First-principles data

TiIr2Ga [I4/mmm], -2% uniaxial strain along [001] by PBEsol+DMFT → electronic specific heat coefficient 2.424 mJ/(mol K²)